Calculated properties

non-crystalline Hf12.5Al25O62.5, W on the Hf site (WHf), mean of the individual site values by hybrid DFT (HSE06) (remark: this method missed its lab check; a learned potential made the glass) → vertical level above valence band (charge 0 to +1) 2.25 eV, vertical level below conduction band (charge 0 to +1) 3.48 eV, vertical level above valence band (charge 0 to -1) 5.82 eV, vertical level below conduction band (charge 0 to -1) -0.04 eV, vertical level above valence band (charge -1 to 0) 3.30 eV, vertical level below conduction band (charge -1 to 0) 2.43 eV
wurtz-stannite AgCd2GaSe4 in Pmn21, orthorhombic by r²SCAN+rVV10 → isochoric specific heat at 298 K 0.266 J/(g K)
Zr5Al4 in P63/mcm, hexagonal, Sn on the Al site (SnAl) (13-fold site), 1 out of 16 by DFT (PBEsol) → density of states within about 0.4 eV of the Fermi level 0.862 states/eV per atom
Rb2SbB3O8 in P21/c, monoclinic, Be on the B site (BeB), crystallographic site 4e at (0.1, 0.17, 0.71), synthesis conditions most favoring the defect by r²SCAN with HSE06 band edges → formation energy with Fermi level in mid gap 0.65 eV
MgSn2O5 in Cmcm, orthorhombic, Al on the Sn site (AlSn), growth conditions most conducive to defect formation by r²SCAN with HSE06 band edges → formation energy with Fermi level in mid gap 1.68 eV
CaLa2ThN4 in I4/mmm, tetragonal by DFT (r2SCAN) → hole mass (in the ab plane) 0.47 m_e, hole mass (along c) 3.2 m_e
ordered K2.5Na0.5P in P63/mmc, hexagonal by r²SCAN+rVV10 → electron mass (in the ab plane) 0.21 m_e, electron mass (along c) 0.17 m_e
LaPt4Zn in F-43m, cubic by DFT (r2SCAN) → absorption of a small sphere in water (400 to 700 nm) 12 μm²/μm³, absorption of a small sphere in water (700 to 1350 nm) 4.9 μm²/μm³